monoclinic BiSbTe$_3$ in P2/m, No. 10, tellurium self-interstitial by r²SCAN+rVV10 with HSE06 band edges → zero phonon line (electron capture at charge +4) 0.38 eV, relaxation energy (electron capture at charge +4) 0.07 eV, emission peak if radiative (electron capture at charge +4) 0.31 eV, emission width at 300 K (electron capture at charge +4) 0.14 eV
DyBi2O4I in P4/mmm, Sn on Bi's site by r²SCAN with HSE06 band edges → zero phonon line (hole capture at charge -1) 1.25 eV, relaxation energy (hole capture at charge -1) 0.67 eV, mean phonon energy (hole capture at charge -1) 41 meV, lower bound on the Huang Rhys factor (hole capture at charge -1) 16.5, classical barrier to nonradiative capture (hole capture at charge -1) 0.12 eV, emission peak if radiative (hole capture at charge -1) 0.58 eV
trigonal Ag$_2$BaMgO$_8$V$_2$ in P$\bar{3}$, No. 147, antisite barium on the silver sublattice by r²SCAN with HSE06 band edges (remark: further charges may be stable) → zero phonon line (hole capture at charge 0) 3.54 eV, relaxation energy (hole capture at charge 0) 0.89 eV, mean phonon energy (hole capture at charge 0) 73 meV, lower bound on the Huang Rhys factor (hole capture at charge 0) 12.2, classical barrier to nonradiative capture (hole capture at charge 0) 1.96 eV, emission peak if radiative (hole capture at charge 0) 2.64 eV
pyrite-type SnO2 in Pa-3, Ga on Sn's site by r²SCAN with HSE06 band edges → zero phonon line (electron capture at charge 0) 1.57 eV, relaxation energy (electron capture at charge 0) 1.02 eV, mean phonon energy (electron capture at charge 0) 51 meV, lower bound on the Huang Rhys factor (electron capture at charge 0) 20.1, classical barrier to nonradiative capture (electron capture at charge 0) 0.08 eV
triclinic As$_4$FeSi$_4$ in P1, No. 1, germanium-for-arsenic substitution, on the 1a site, fractional coordinates 0.33, 0.23, 0.77 by r²SCAN with HSE06 band edges (remark: further charges may be stable) → zero phonon line (electron capture at charge 0) 0.90 eV, relaxation energy (electron capture at charge 0) 0.11 eV, mean phonon energy (electron capture at charge 0) 38 meV, lower bound on the Huang Rhys factor (electron capture at charge 0) 2.9, classical barrier to nonradiative capture (electron capture at charge 0) 1.40 eV, emission peak if radiative (electron capture at charge 0) 0.79 eV
kyanite-type Al$_2$GeO$_5$, oxygen self-interstitial by r²SCAN with HSE06 band edges → zero phonon line (hole capture at charge -2) 3.30 eV, emission peak if radiative (hole capture at charge -2) 1.81 eV
triclinic SrMoN$_3$ (strontium molybdenum nitride) in P1, No. 1, strontium vacancy, on the 1a site, fractional coordinates 0.06, 0.54, 0.47 by r²SCAN with HSE06 band edges (remark: further charges may be stable) → zero phonon line (hole capture at charge -2) 1.03 eV
InSiTe3 in C2/m, In vacancy by r²SCAN+rVV10 with HSE06 band edges (remark: further charges may be stable) → zero phonon line (hole capture at charge 0) 0.58 eV, relaxation energy (hole capture at charge 0) 0.27 eV, mean phonon energy (hole capture at charge 0) 14 meV, lower bound on the Huang Rhys factor (hole capture at charge 0) 19.4, classical barrier to nonradiative capture (hole capture at charge 0) 0.09 eV, emission peak if radiative (hole capture at charge 0) 0.31 eV
Ag2TiF6 in P42/mnm, F vacancy, site 4f at 0.25 0.25 0 by r²SCAN with HSE06 band edges → zero phonon line (hole capture at charge 0) 3.02 eV, relaxation energy (hole capture at charge 0) 1.46 eV, mean phonon energy (hole capture at charge 0) 36 meV, classical barrier to nonradiative capture (hole capture at charge 0) 0.42 eV, emission peak if radiative (hole capture at charge 0) 1.56 eV, emission width at 300 K (hole capture at charge 0) 0.70 eV
rhombohedral La-Mg-Bi compound LaMg$_3$Bi$_3$ in R$\bar{3}$, No. 148, nickel-for-magnesium substitution by r²SCAN+rVV10 with HSE06 band edges → zero phonon line (electron capture at charge 0) 0.70 eV, relaxation energy (electron capture at charge 0) 0.18 eV, mean phonon energy (electron capture at charge 0) 15 meV, lower bound on the Huang Rhys factor (electron capture at charge 0) 11.7, classical barrier to nonradiative capture (electron capture at charge 0) 0.38 eV, emission peak if radiative (electron capture at charge 0) 0.52 eV
orthorhombic bismuth metasilicate in Cmc2$_1$, No. 36, oxygen self-interstitial by r²SCAN with HSE06 band edges (remark: further charges may be stable) → zero phonon line (electron capture at charge -1) 2.32 eV, relaxation energy (electron capture at charge -1) 1.39 eV, mean phonon energy (electron capture at charge -1) 59 meV, classical barrier to nonradiative capture (electron capture at charge -1) 0.16 eV, emission peak if radiative (electron capture at charge -1) 0.93 eV, emission width at 300 K (electron capture at charge -1) 0.75 eV
YAP (yttrium monoaluminate), zirconium-for-yttrium substitution by r²SCAN with HSE06 band edges → zero phonon line (hole capture at charge 0) 5.53 eV, relaxation energy (hole capture at charge 0) 1.11 eV, mean phonon energy (hole capture at charge 0) 69 meV, lower bound on the Huang Rhys factor (hole capture at charge 0) 16.0, classical barrier to nonradiative capture (hole capture at charge 0) 4.42 eV, emission peak if radiative (hole capture at charge 0) 4.43 eV
YAG (yttrium aluminium garnet) in Ia$\bar{3}$d, No. 230, molybdenum-for-aluminum substitution, on the 16a site, fractional coordinates 0, 0, 0 by HSE06 hybrid DFT → zero phonon line (hole capture at charge 0) 3.50 eV, mean phonon energy (hole capture at charge 0) 80 meV, emission peak if radiative (hole capture at charge 0) 2.41 eV
monoclinic BaTi$_2$F$_{10}$ (barium titanium fluoride) in C2/c, No. 15, tantalum-for-titanium substitution by r²SCAN with HSE06 band edges (remark: further charges may be stable; Its formation energy is below zero at every Fermi level, so either the crystal takes up this defect in bulk, or a competing phase that would limit it isn't listed) → zero phonon line (hole capture at charge 0) 4.60 eV, relaxation energy (hole capture at charge 0) 1.35 eV, mean phonon energy (hole capture at charge 0) 62 meV, lower bound on the Huang Rhys factor (hole capture at charge 0) 21.8, classical barrier to nonradiative capture (hole capture at charge 0) 1.97 eV, emission peak if radiative (hole capture at charge 0) 3.26 eV
orthorhombic CoS$_3$Sb in Pnma, No. 62, antisite antimony on the cobalt sublattice by r²SCAN with HSE06 band edges (remark: further charges may be stable) → zero phonon line (hole capture at charge +1) 0.59 eV, relaxation energy (hole capture at charge +1) 0.16 eV, mean phonon energy (hole capture at charge +1) 29 meV, lower bound on the Huang Rhys factor (hole capture at charge +1) 5.3, classical barrier to nonradiative capture (hole capture at charge +1) 0.30 eV, emission peak if radiative (hole capture at charge +1) 0.43 eV
bixbyite In2O3 in Ia-3, interstitial P by r²SCAN with HSE06 band edges (remark: further charges may be stable) → zero phonon line (hole capture at charge +3) 1.90 eV, relaxation energy (hole capture at charge +3) 2.14 eV
orthorhombic SrZrF$_6$ (strontium hexafluorozirconate) in Cmme, No. 67, thulium-for-strontium substitution by r²SCAN with HSE06 band edges (remark: further charges may be stable) → zero phonon line (hole capture at charge 0) 6.62 eV, relaxation energy (hole capture at charge 0) 1.81 eV, mean phonon energy (hole capture at charge 0) 49 meV, lower bound on the Huang Rhys factor (hole capture at charge 0) 37.2, classical barrier to nonradiative capture (hole capture at charge 0) 3.18 eV, emission peak if radiative (hole capture at charge 0) 4.80 eV
orthorhombic BaAl$_4$O$_7$ (barium aluminum oxide) in Pnma, No. 62, nitrogen-for-oxygen substitution, 8d site (0.19, 0.53, 0.15) by r²SCAN with HSE06 band edges → zero phonon line (electron capture at charge 0) 3.59 eV, relaxation energy (electron capture at charge 0) 1.65 eV, mean phonon energy (electron capture at charge 0) 68 meV, emission peak if radiative (electron capture at charge 0) 1.94 eV, emission width at 300 K (electron capture at charge 0) 0.85 eV
2H-tungsten(IV) telluride in P6$_3$/mmc, No. 194, tellurium vacancy by r²SCAN+rVV10 with HSE06 band edges → zero phonon line (hole capture at charge -1) 1.05 eV, relaxation energy (hole capture at charge -1) 0.17 eV, mean phonon energy (hole capture at charge -1) 13 meV, lower bound on the Huang Rhys factor (hole capture at charge -1) 13.7, classical barrier to nonradiative capture (hole capture at charge -1) 1.09 eV, emission peak if radiative (hole capture at charge -1) 0.87 eV
cubic ordered Hg$_{0.25}$Cd$_{0.75}$Te in P$\bar{4}$3m, No. 215, iron-for-cadmium substitution by r²SCAN+rVV10 with HSE06 band edges → zero phonon line (electron capture at charge +1) 0.83 eV, relaxation energy (electron capture at charge +1) 0.14 eV, mean phonon energy (electron capture at charge +1) 16 meV, lower bound on the Huang Rhys factor (electron capture at charge +1) 8.8, classical barrier to nonradiative capture (electron capture at charge +1) 0.82 eV, emission peak if radiative (electron capture at charge +1) 0.69 eV
monoclinic Ba$_2$Si$_3$O$_8$ (dibarium trisilicate) in P2$_1$/c, No. 14, oxygen vacancy, 4e site (0.23, 0.23, 0.48) by r²SCAN with HSE06 band edges (remark: further charges may be stable) → zero phonon line (electron capture at charge +1) 3.22 eV, relaxation energy (electron capture at charge +1) 1.40 eV, mean phonon energy (electron capture at charge +1) 68 meV, lower bound on the Huang Rhys factor (electron capture at charge +1) 20.7, classical barrier to nonradiative capture (electron capture at charge +1) 0.59 eV, emission peak if radiative (electron capture at charge +1) 1.82 eV
monoclinic Cu$_2$Ga$_2$SSe$_3$ in C2, No. 5, promethium-for-copper substitution by r²SCAN with HSE06 band edges (remark: further charges may be stable) → zero phonon line (hole capture at charge 0) 1.20 eV, relaxation energy (hole capture at charge 0) 0.47 eV, mean phonon energy (hole capture at charge 0) 20 meV, lower bound on the Huang Rhys factor (hole capture at charge 0) 23.0, classical barrier to nonradiative capture (hole capture at charge 0) 0.29 eV, emission peak if radiative (hole capture at charge 0) 0.73 eV
1T-zirconium disulphide, niobium-for-zirconium substitution by r²SCAN+rVV10 with HSE06 band edges → zero phonon line (hole capture at charge 0) 1.12 eV, relaxation energy (hole capture at charge 0) 0.30 eV, mean phonon energy (hole capture at charge 0) 35 meV, lower bound on the Huang Rhys factor (hole capture at charge 0) 8.7, classical barrier to nonradiative capture (hole capture at charge 0) 0.54 eV, emission peak if radiative (hole capture at charge 0) 0.81 eV
orthorhombic CdBeS$_2$ (cadmium beryllium sulfide) in Pna2$_1$, No. 33, cadmium self-interstitial by r²SCAN with HSE06 band edges → zero phonon line (hole capture at charge +1) 2.48 eV, relaxation energy (hole capture at charge +1) 0.52 eV, mean phonon energy (hole capture at charge +1) 41 meV, lower bound on the Huang Rhys factor (hole capture at charge +1) 12.7, classical barrier to nonradiative capture (hole capture at charge +1) 1.84 eV, emission peak if radiative (hole capture at charge +1) 1.96 eV
monoclinic K$_2$S$_2$SeTh in C2/m, No. 12, niobium-for-thorium substitution by r²SCAN+rVV10 with HSE06 band edges → zero phonon line (hole capture at charge 0) 1.94 eV, relaxation energy (hole capture at charge 0) 0.43 eV, mean phonon energy (hole capture at charge 0) 32 meV, lower bound on the Huang Rhys factor (hole capture at charge 0) 13.3, classical barrier to nonradiative capture (hole capture at charge 0) 1.32 eV, emission peak if radiative (hole capture at charge 0) 1.51 eV
α-Zn2V2O7 in C2/c, O vacancy, site 8f at 0.22 0.42 0.11 by r²SCAN with HSE06 band edges (remark: further charges may be stable) → zero phonon line (hole capture at charge +1) 2.40 eV, relaxation energy (hole capture at charge +1) 0.77 eV, mean phonon energy (hole capture at charge +1) 91 meV, lower bound on the Huang Rhys factor (hole capture at charge +1) 8.5, classical barrier to nonradiative capture (hole capture at charge +1) 0.87 eV, emission peak if radiative (hole capture at charge +1) 1.63 eV
orthorhombic Cl$_2$I$_2$Ta in Immm, No. 71, interstitial hydrogen atom by r²SCAN+rVV10 with HSE06 band edges (remark: further charges may be stable) → zero phonon line (hole capture at charge 0) 1.14 eV, relaxation energy (hole capture at charge 0) 0.28 eV, emission peak if radiative (hole capture at charge 0) 0.87 eV, emission width at 300 K (hole capture at charge 0) 0.29 eV
tetragonal AgHg$_2$GaS$_4$ (silver mercury gallium sulfide) in I$\bar{4}$2m, No. 121, manganese-for-gallium substitution by r²SCAN with HSE06 band edges (remark: further charges may be stable) → zero phonon line (electron capture at charge +1) 0.70 eV, relaxation energy (electron capture at charge +1) 0.21 eV, mean phonon energy (electron capture at charge +1) 28 meV, emission peak if radiative (electron capture at charge +1) 0.49 eV
monoclinic SrSc$_2$F$_8$ (strontium scandium fluoride) in C2/m, No. 12, antisite strontium on the scandium sublattice by r²SCAN with HSE06 band edges (remark: further charges may be stable) → zero phonon line (electron capture at charge 0) 5.90 eV, relaxation energy (electron capture at charge 0) 2.60 eV, mean phonon energy (electron capture at charge 0) 57 meV, lower bound on the Huang Rhys factor (electron capture at charge 0) 45.4, classical barrier to nonradiative capture (electron capture at charge 0) 1.05 eV, emission peak if radiative (electron capture at charge 0) 3.30 eV
2H-WSe2 in P63/mmc, C on Se's site by r²SCAN+rVV10 with HSE06 band edges (remark: further charges may be stable) → zero phonon line (hole capture at charge -1) 0.80 eV, relaxation energy (hole capture at charge -1) 0.05 eV, emission peak if radiative (hole capture at charge -1) 0.75 eV, emission width at 300 K (hole capture at charge -1) 0.12 eV
cubic ordered CdTe$_{0.75}$Se$_{0.25}$ in P$\bar{4}$3m, No. 215, antisite selenium on the cadmium sublattice by r²SCAN+rVV10 with HSE06 band edges → zero phonon line (hole capture at charge -2) 1.20 eV, relaxation energy (hole capture at charge -2) 0.44 eV, mean phonon energy (hole capture at charge -2) 9 meV, lower bound on the Huang Rhys factor (hole capture at charge -2) 48.0, classical barrier to nonradiative capture (hole capture at charge -2) 0.33 eV, emission peak if radiative (hole capture at charge -2) 0.76 eV
rhombohedral ordered Hg$_{0.25}$Cd$_{0.75}$Cl$_2$ in R$\bar{3}$m, No. 166, manganese-for-cadmium substitution by r²SCAN+rVV10 with HSE06 band edges → zero phonon line (electron capture at charge +1) 2.62 eV